DFT results

Ca3Pt4Cd8 (Fm-3m) | r²SCAN | unit-cell volume 2483 Å³ | number of atoms in the cell 120
Sc2NbAlC (P4/mmm) | LDA | unit-cell volume (5 atoms) 81.47 Å³